DFT results

According to HSE06 (on a learned potential's structures, which DFT didn't relax again where its forces were small, with any size correction from that potential's own relaxations, and in HSE06's lattice), BiNiO4 (I41md) (remark: here with no correction for the supercell's size) has an E_m(V_O) for 3D percolation (HSE06) of 0.56 eV.